LiRhSeS (space group P3m1) by r2SCANh -> magnetization M 0.00 Bohr magnetons per atom
monoclinic Al1 H5 Na2 (space group C2/c, #15) by r2SCAN meta-GGA -> magnetization M 0.00 Bohr magnetons per atom
trigonal B3 N3 S1 Tl2 (space group P321, #150) by r2SCAN+rVV10 -> magnetization M 0.00 Bohr magnetons per atom
SnGe4Te5 (space group P21/m) by r2SCAN+rVV10 -> magnetization M 0.00 Bohr magnetons per atom
rhombohedral Mn2 O3 (space group R-3, #148) by r2SCAN+U+rVV10 -> magnetization M 0.00 Bohr magnetons per atom
KTaF6 (space group Fm-3m) by HSE06 hybrid DFT -> magnetization M 0.00 Bohr magnetons per atom
BaF (space group Fm-3m) by DFT (PBE) -> magnetization M 0.32 Bohr magnetons per atom
trigonal Co3 Sc1 Zr2 (space group P-3m1, #164) by r2SCAN meta-GGA -> magnetization M 0.36 Bohr magnetons per atom